Computed values

DFT (PBEsol) predicts that AgMgPdSn [F-43m] (with the lattice vectors of LiMgPdSn) has a lowest optical phonon at the zone centre (negative if imaginary) of 101.6 cm⁻¹. DFT (PBEsol) predicts that Sr2PBr [R-3m] has a lowest optical phonon at the zone centre (negative if imaginary) of 70.68 cm⁻¹, a mean electronic relative permittivity of 5.697, a mean lattice thermal conductivity at 300 K of 1.907 W/(m K), a lattice thermal conductivity across the c axis at 300 K of 2.218 W/(m K), a lattice thermal conductivity along the c axis at 300 K of 1.286 W/(m K) and a mean lattice thermal conductivity at 300 K with a single isotope of each element of 1.919 W/(m K). DFT-LDA gives GaN2Y [P3m1] a lowest optical phonon at the zone centre (negative if imaginary) of 120.0 cm⁻¹. DFT (PBEsol) gives B3N4Sc [P-43m] a lowest optical phonon at the zone centre (negative if imaginary) of 315.5 cm⁻¹. DFT (PBEsol) gives GaHSnSr [P3m1] (+1.6% equibiaxial strain in (0001), other strain components zero) a lowest optical phonon at the zone centre (negative if imaginary) of 100.3 cm⁻¹. MACE-MPA-0 (machine-learned potential) gives NbPt [P6_3/mmc] a lowest optical phonon at the zone centre (negative if imaginary) of 52.13 cm⁻¹. DFT-LDA gives AlB2-type B2Sc [P6/mmm] a lowest optical phonon at the zone centre (negative if imaginary) of 435.7 cm⁻¹. PET-OMat-S (machine-learned potential) predicts that GeN2Zn [R-3m] has a lowest optical phonon at the zone centre (negative if imaginary) of 87.17 cm⁻¹. DFT (PBEsol) gives Ba2NCl [R-3m] a lowest optical phonon at the zone centre (negative if imaginary) of 66.40 cm⁻¹. GFN1-xTB (tight binding) gives In5Al2N7 [C2] a lowest optical phonon at the zone centre (negative if imaginary) of 77.99 cm⁻¹. DFT (PBEsol) gives AgCuPdSb [P3m1] a lowest optical phonon at the zone centre (negative if imaginary) of 68.15 cm⁻¹. In the lab, Zr (hcp, P63/mmc) at ambient pressure shows a resistivity of 42.1 μΩ cm. In the lab, Zr (α, P63/mmc) at ambient pressure shows a resistivity of 41 μΩ cm (293 K). DFT (PBEsol) gives α-Zr [P6_3/mmc] (at 6 GPa) a lowest optical phonon at the zone centre (negative if imaginary) of 56.01 cm⁻¹, a resistivity from phonons at 300 K (in the basal plane) of 51.80 μΩ cm, a resistivity from phonons at 300 K (along c) of 39.92 μΩ cm and an electrons' mean free path at 300 K of 2.917 nm. DFT (PBEsol) gives β-brass (CuZn) (-2% biaxial strain parallel to (111)) a lowest optical phonon at the zone centre (negative if imaginary) of 202.6 cm⁻¹. PET-OMat-S (machine-learned potential) gives AgCuPt [F-43m] a lowest optical phonon at the zone centre (negative if imaginary) of 130.1 cm⁻¹. DFT (r2SCAN) gives CHfN2Zr2 [P-3m1] a lowest optical phonon at the zone centre (negative if imaginary) of 108.6 cm⁻¹. PET-OMAD-S (machine-learned potential) predicts that ordered Si0.5Ge0.5 [P3m1] (+1.6% biaxial strain parallel to (0001)) has a lowest optical phonon at the zone centre (negative if imaginary) of 55.84 cm⁻¹. DFT (PBEsol) predicts that a sheet of TaSe2 (+1% uniaxial strain in its plane, at right angles to a shortest lattice vector) has a lowest optical phonon at the zone centre (negative if imaginary) of 134.1 cm⁻¹. DFT (PBEsol) gives As2BGa [R3m] (under uniaxial strain of -1.5% in the [0001] direction) a lowest optical phonon at the zone centre (negative if imaginary) of 76.40 cm⁻¹. Stillinger-Weber (force field) predicts that ordered Cd0.5Zn0.5S [P-4m2] (+2.4% biaxial strain parallel to (001)) has a lowest optical phonon at the zone centre (negative if imaginary) of 126.8 cm⁻¹. DFT (PBEsol) predicts that CaHgTe3Zn [P3m1] has a lowest optical phonon at the zone centre (negative if imaginary) of 10.88 cm⁻¹. DFT-LDA predicts that RuSiV [F-43m] has a lowest optical phonon at the zone centre (negative if imaginary) of 211.7 cm⁻¹. DFT (PBEsol) gives beta-cristobalite O2Si [I-42d] (-1% biaxial strain parallel to (001)) a lowest optical phonon at the zone centre (negative if imaginary) of 135.2 cm⁻¹. DFT (PBEsol) predicts that antifluorite K2Se (at 1 GPa) has a lowest optical phonon at the zone centre (negative if imaginary) of 130.4 cm⁻¹, a mean lattice thermal conductivity at 300 K of 3.952 W/(m K) and a mean lattice thermal conductivity at 300 K with a single isotope of each element of 4.003 W/(m K). PET-OMat-S (machine-learned potential) predicts that BInN2 [I-42d] has a lowest optical phonon at the zone centre (negative if imaginary) of 157.2 cm⁻¹, a mean lattice thermal conductivity at 300 K of 18.76 W/(m K), a lattice thermal conductivity across the c axis at 300 K of 20.31 W/(m K), a lattice thermal conductivity along the c axis at 300 K of 15.65 W/(m K) and a mean lattice thermal conductivity at 300 K with a single isotope of each element of 18.93 W/(m K). DFT (PBEsol) gives calcite-type GaBO3 [R-3c] a lowest optical phonon at the zone centre (negative if imaginary) of 214.7 cm⁻¹, a mean lattice thermal conductivity at 300 K of 16.26 W/(m K), a lattice thermal conductivity across the c axis at 300 K of 15.99 W/(m K), a lattice thermal conductivity along the c axis at 300 K of 16.80 W/(m K) and a mean lattice thermal conductivity at 300 K with a single isotope of each element of 16.52 W/(m K). DFT (PBEsol) predicts that wurtzite MgSe [P6_3mc] (-2% biaxial strain parallel to (0001)) has a lowest optical phonon at the zone centre (negative if imaginary) of 49.73 cm⁻¹, a mean lattice thermal conductivity at 300 K of 15.15 W/(m K), a lattice thermal conductivity across the c axis at 300 K of 14.23 W/(m K), a lattice thermal conductivity along the c axis at 300 K of 16.97 W/(m K) and a mean lattice thermal conductivity at 300 K with a single isotope of each element of 16.10 W/(m K). optB88-vdW predicts that L10 PtZn (at 5 GPa) has a lowest optical phonon at the zone centre (negative if imaginary) of 157.9 cm⁻¹. DFT (PBEsol) predicts that ZrV2C3 [I4/mmm] has a lowest optical phonon at the zone centre (negative if imaginary) of 208.3 cm⁻¹. DFT (r2SCAN) predicts that L12 Pt3Y [Pm-3m] (+1% biaxial strain parallel to (001)) has a lowest optical phonon at the zone centre (negative if imaginary) of 110.4 cm⁻¹. PET-OMat-S (machine-learned potential) gives ordered W0.5Mo0.5N [P-3m1] a lowest optical phonon at the zone centre (negative if imaginary) of 131.9 cm⁻¹. PET-OMat-S (machine-learned potential) gives CN2NbTi2 [P3m1] a lowest optical phonon at the zone centre (negative if imaginary) of 121.0 cm⁻¹. DFT (PBEsol) predicts that cubic Ca2Si has a lowest optical phonon at the zone centre (negative if imaginary) of 192.7 cm⁻¹, a mean lattice thermal conductivity at 300 K of 7.441 W/(m K) and a mean lattice thermal conductivity at 300 K with a single isotope of each element of 7.583 W/(m K).